We ran phonons at Γ and the response to a field (r2SCAN+rVV10) on monoclinic Ag2In2Te3Se in C2 and found that its static permittivity, as AMSET was given it is 12.1 and its polar phonon's effective energy is 20 meV.
When ZnAl2O4 spinel is calculated with phonons at Γ and the response to a field (r2SCAN), the static permittivity, as AMSET was given it is 8.6 and the polar phonon's effective energy is 92 meV.
We ran phonons at Γ and the response to a field (r2SCAN+rVV10) on tetragonal In4SnTe4 in I-4 (temperature: 600, bands: hse06, carriers: electrons, doping: 19) and found that its static permittivity, as AMSET was given it is 13.6 and its polar phonon's effective energy is 17 meV.
When Sr3AsP2 in P-62m (temperature: 600, bands: hse06, carriers: holes, doping: 19) is calculated with phonons at Γ and the response to a field (r2SCAN), the static permittivity, as AMSET was given it is 11.5 and the polar phonon's effective energy is 27 meV.
We ran phonons at Γ and the response to a field (r2SCAN) on BeCdSn2P4 in I-4 and found that its static permittivity, as AMSET was given it is 12.7 and its polar phonon's effective energy is 39 meV.
We ran phonons at Γ and the response to a field (r2SCAN) on monoclinic Mg6Se5S in C2/m and found that its static permittivity, as AMSET was given it is 16.8 and its polar phonon's effective energy is 40 meV.